ZnFe₂CrO₆ [R3, rhombohedral] was studied in r2SCAN+U, where its cell volume V (hexagonal axes, Z = 3) equals 300.0 Å³. Hg₂ZnTe₃ [I4̄m2, tetragonal] was studied in PET-OMat-S+D3(BJ) (machine-learned potential), where its unit cell volume (Z = 2) equals 392.5 Å³. Y12Co6In [Im-3] was studied in DFT-PBE, where its conventional cell volume equals 909.3 Å³ and its number of formula units Z equals 2. Within r2SCAN+rVV10, MnSb2Te4 [R-3m] is found to have a unit cell volume (hexagonal axes) of 640.3 Å³ and a number of formula units Z of 3. BaTlO₆I [P312, trigonal] was studied in rSCAN, where its unit cell volume equals 149.8 Å³ and its number of formula units Z equals 1. Within DFT-r2SCAN, MgLaCuP₂ [P3m1, trigonal] is found to have a conventional cell volume (5 atoms) of 102.9 Å³ and a volume per atom of 20.57 Å³. Within DFT-r2SCAN, Sc₃Cu₃GeSi₂ [P6̄2m, hexagonal] is found to have a unit-cell volume of 141.2 Å³ and a number of formula units Z of 1. Hf₂GeSiO₈ [Pm, monoclinic] was studied in vdW-DF2, where its volume of the conventional unit cell equals 136.5 Å³ and its number of formula units Z equals 1. Au₂Rh₂Ge₂Se₇S [Cm, monoclinic] was studied in MACE-MPA-0 (machine-learned potential), where its unit cell volume (28 atoms) equals 610.7 Å³. BaHgO2 [P63/mmc] was studied in r2SCAN+rVV10, where its unit-cell volume equals 187.0 Å³ and its number of atoms in the cell equals 8. Within DFT-r2SCAN, Zr₃Rh₂PdAl₂In [Amm2, orthorhombic] is found to have a cell volume (18 atoms) of 322.3 Å³ and a volume per atom of 17.91 Å³. Within DFT-r2SCAN, Zr₃Co₂Ga₄ [C2/m, monoclinic] is found to have a volume of the conventional unit cell of 296.4 Å³ and a number of atoms in the cell of 18.